Simulation summary

Mg6LaGe2 [P4/mmm, tetragonal]
functional: DFT-r2SCAN
La-site V_zz: 3.97 ×10²¹ V/m²
η of the EFG at La: 0.00
absolute value of the nuclear quadrupole coupling constant of lanthanum: 19.8 MHz
max. NQR freq. (La): 4.23 MHz
Ge-site V_zz: 9.16 ×10²¹ V/m²
η of the EFG at Ge: 0.00

CrVO4-type FePO4
functional: r²SCAN+U
Fe-site V_zz: -9.95 ×10²¹ V/m²
η of the EFG at Fe: 0.15
P-site V_zz: -1.21 ×10²¹ V/m²
η of the EFG at P: 0.82

In4Cu2Y3 [C2/m, monoclinic]
functional: DFT-r2SCAN
Cu-site V_zz: 4.70 ×10²¹ V/m²
η of the EFG at Cu: 0.22
absolute value of the nuclear quadrupole coupling constant of copper: 25.0 MHz
max. NQR freq. (Cu): 12.6 MHz

WNbZr [Imma, orthorhombic]
functional: DFT-r2SCAN
Zr-site V_zz: 1.21 ×10²¹ V/m²
η of the EFG at Zr: 0.60
absolute value of the nuclear quadrupole coupling constant of zirconium: 5.13 MHz
max. NQR freq. (Zr): 1.45 MHz
Nb-site V_zz: 3.85 ×10²¹ V/m²
η of the EFG at Nb: 0.63

Sr2YbMoO6 [P21/c]
functional: r²SCAN+U
Sr-site V_zz: -4.81 ×10²¹ V/m²
η of the EFG at Sr: 0.32
absolute value of the nuclear quadrupole coupling constant of strontium: 35.5 MHz
max. NQR freq. (Sr): 5.86 MHz
Mo-site V_zz: 8.21 ×10²¹ V/m²
η of the EFG at Mo: 0.32

WCrAlO6 [P-31c, trigonal]
functional: r²SCAN+U
Al-site V_zz: 0.104 ×10²¹ V/m²
η of the EFG at Al: 0.00
absolute value of the nuclear quadrupole coupling constant of aluminum: 0.369 MHz
max. NQR freq. (Al): 0.111 MHz
Cr-site V_zz: 0.196 ×10²¹ V/m²
η of the EFG at Cr: 0.13

AgSc(SeO4)2 [R-3]
functional: DFT-r2SCAN
Se-site V_zz: -6.69 ×10²¹ V/m²
η of the EFG at Se: 0.00

Y3Cu9Zn2 [Immm]
functional: DFT-r2SCAN
Zn-site V_zz: 4.66 ×10²¹ V/m²
η of the EFG at Zn: 0.39
absolute value of the nuclear quadrupole coupling constant of zinc: 13.7 MHz
max. NQR freq. (Zn): 4.01 MHz

SnLaSb2 [P4/mmm, tetragonal]
functional: r²SCAN+rVV10
Sb-site V_zz: 33.5 ×10²¹ V/m²
η of the EFG at Sb: 0.21
absolute value of the nuclear quadrupole coupling constant of antimony: 439 MHz
max. NQR freq. (Sb): 131 MHz

La2Au4SnSb [P-3m1]
functional: DFT-r2SCAN
Sb-site V_zz: -22.3 ×10²¹ V/m²
η of the EFG at Sb: 0.00
absolute value of the nuclear quadrupole coupling constant of antimony: 293 MHz
max. NQR freq. (Sb): 87.8 MHz

Zn4ScLa [P6/mmm, hexagonal]
functional: DFT-r2SCAN
La-site V_zz: -8.41 ×10²¹ V/m²
η of the EFG at La: 0.00
absolute value of the nuclear quadrupole coupling constant of lanthanum: 41.9 MHz
max. NQR freq. (La): 8.98 MHz
Sc-site V_zz: 0.17 ×10²¹ V/m²
η of the EFG at Sc: 0.00

Cr8Nb3Hf [P3m1, trigonal]
functional: DFT-r2SCAN
Hf-site V_zz: 1.94 ×10²¹ V/m²
η of the EFG at Hf: 0.00
absolute value of the nuclear quadrupole coupling constant of hafnium: 158 MHz
max. NQR freq. (Hf): 33.9 MHz